Computed values

Within DFT (PBEsol), F₄NbTl₂ [Fmmm] is found to have a unit cell volume (28 atoms) of 672.3 Å³ and a volume per atom of 24.01 Å³.
Within r2SCAN meta-GGA, CsMo6Se7 [R-3] is found to have a unit cell volume (hexagonal axes) of 2063 Å³ and a number of atoms in the cell of 84.
Fe₂Ni [P3̄m1] was studied in r2SCAN meta-GGA, where its unit cell volume equals 34.38 Å³ and its number of formula units Z equals 1.
Within r2SCAN meta-GGA, KAuTe [R3m] is found to have a unit cell volume (hexagonal axes, 9 atoms) of 306.5 Å³.